DFT results

hexagonal Au<sub>2</sub>Ce<sub>3</sub>Sb<sub>3</sub> (P6<sub>3</sub>/mmc, no. 194) / r²SCAN+rVV10 / slope of ln(magnetic moment) vs. ln(volume): 0.19 / bulk modulus under hydrostatic loading: 67.2 GPa
tetragonal Pr<sub>3</sub>Si<sub>2</sub> (P4/mbm, no. 127) / DFT (r2SCAN) (remark: 4f moments left out) / slope of ln(magnetic moment) vs. ln(volume): 2.42 / bulk modulus under hydrostatic loading: 63.9 GPa
tetragonal FeMn<sub>2</sub>Cr (P4/mmm, no. 123) / DFT (r2SCAN) / slope of ln(magnetic moment) vs. ln(volume): 1.09 / bulk modulus under hydrostatic loading: 108 GPa
triclinic GaNi<sub>5</sub>Ti<sub>6</sub> (P-1, no. 2) / DFT (r2SCAN) / slope of ln(magnetic moment) vs. ln(volume): 1.91 / bulk modulus under hydrostatic loading: 156 GPa
hexagonal VTi<sub>6</sub>Te<sub>2</sub> (P-62m, no. 189) / DFT (r2SCAN) / slope of ln(magnetic moment) vs. ln(volume): 1.95 / bulk modulus under hydrostatic loading: 113 GPa
SrIr2Sb2 (P4/nmm) / DFT (r2SCAN) / slope of ln(magnetic moment) vs. ln(volume): 7.81 / bulk modulus under hydrostatic loading: 114 GPa
orthorhombic SnLa<sub>4</sub>SbO (Cmcm, no. 63) / r²SCAN+rVV10 / slope of ln(magnetic moment) vs. ln(volume): 0.73 / bulk modulus under hydrostatic loading: 62.0 GPa
orthorhombic MnWB (Pmma, no. 51) / DFT (r2SCAN) / slope of ln(magnetic moment) vs. ln(volume): 3.42 / bulk modulus under hydrostatic loading: 272 GPa
Ti5VGa2 (P-4m2) / DFT (r2SCAN) / slope of ln(magnetic moment) vs. ln(volume): 2.34 / bulk modulus under hydrostatic loading: 119 GPa
tetragonal AgMg<sub>4</sub>Y<sub>3</sub> (P4/mmm, no. 123) / DFT (r2SCAN) / slope of ln(magnetic moment) vs. ln(volume): 0.46 / bulk modulus under hydrostatic loading: 46.8 GPa
rhombohedral AlAuSrBa (R3m, no. 160) / r²SCAN+rVV10 / slope of ln(magnetic moment) vs. ln(volume): -3.09
CaCr2O2(PO4)2 (Fddd) / r²SCAN+U / slope of ln(magnetic moment) vs. ln(volume): 0.16 / bulk modulus under hydrostatic loading: 131 GPa
orthorhombic CoHfSc<sub>2</sub> (Cmcm, no. 63) / DFT (r2SCAN) / slope of ln(magnetic moment) vs. ln(volume): 6.62 / bulk modulus under hydrostatic loading: 80.4 GPa
hexagonal NiSr (P6<sub>3</sub>/mmc, no. 194) / r²SCAN+rVV10 / slope of ln(magnetic moment) vs. ln(volume): 3.28 / bulk modulus under hydrostatic loading: 28.2 GPa
orthorhombic Co<sub>2</sub>Y<sub>6</sub>Ge (Immm, no. 71) / DFT (r2SCAN) / slope of ln(magnetic moment) vs. ln(volume): 3.81 / bulk modulus under hydrostatic loading: 57.0 GPa
orthorhombic ReY<sub>3</sub>O<sub>7</sub> (C222<sub>1</sub>, no. 20) / DFT (r2SCAN) / slope of ln(magnetic moment) vs. ln(volume): 0.12 / bulk modulus under hydrostatic loading: 148 GPa
triclinic Ru<sub>7</sub>Mg<sub>2</sub>O<sub>18</sub> (P-1, no. 2) / DFT (r2SCAN) / slope of ln(magnetic moment) vs. ln(volume): 0.50 / bulk modulus under hydrostatic loading: 119 GPa
hexagonal Y<sub>5</sub>Sb<sub>3</sub>S (P6<sub>3</sub>/mcm, no. 193) / r²SCAN+rVV10 / slope of ln(magnetic moment) vs. ln(volume): 1.37 / bulk modulus under hydrostatic loading: 77.6 GPa
orthorhombic BiLa<sub>6</sub>S<sub>4</sub> (Cmcm, no. 63) / r²SCAN+rVV10 / slope of ln(magnetic moment) vs. ln(volume): 0.56 / bulk modulus under hydrostatic loading: 70.9 GPa
cubic Au<sub>3</sub>Cu<sub>4</sub>SrO<sub>12</sub> (Im-3, no. 204) / DFT (r2SCAN) / slope of ln(magnetic moment) vs. ln(volume): 0.54 / bulk modulus under hydrostatic loading: 182 GPa
monoclinic Al<sub>2</sub>Eu<sub>3</sub>As<sub>4</sub> (C2/c, no. 15) / r²SCAN+rVV10 / slope of ln(magnetic moment) vs. ln(volume): 0.00 / bulk modulus under hydrostatic loading: 52.6 GPa
orthorhombic Mn<sub>5</sub>Hf<sub>2</sub>B<sub>4</sub> (Fmmm, no. 69) / DFT (r2SCAN) / slope of ln(magnetic moment) vs. ln(volume): 2.28 / bulk modulus under hydrostatic loading: 175 GPa
rhombohedral Rh<sub>4</sub>NiSi<sub>2</sub> (R-3m, no. 166) / DFT (r2SCAN) / slope of ln(magnetic moment) vs. ln(volume): 2.28 / bulk modulus under hydrostatic loading: 230 GPa
EuCu4P3 (P4/mmm) / DFT (r2SCAN) / slope of ln(magnetic moment) vs. ln(volume): 0.06 / bulk modulus under hydrostatic loading: 110 GPa